Calculated properties

Q: What does DFT-r2SCAN give for the Hf-Zr-Zn-Bi compound Hf<sub>3</sub>Zr<sub>3</sub>ZnBi<sub>2</sub> in P-62m?
A: The field gradient Vzz (Hf) is 5.03 ×10²¹ V/m², the field gradient's asymmetry (Hf) is 0.21, the quadrupole coupling size (Hf) is 410 MHz, the highest NQR line (Hf) is 87.4 MHz, the field gradient Vzz (Zr) is -7.72 ×10²¹ V/m² and the field gradient's asymmetry (Zr) is 0.56.

Task: estimate the rMS-RPBEl result for CrB3 in R-3m.
Answer: formation energy -0.22 eV/atom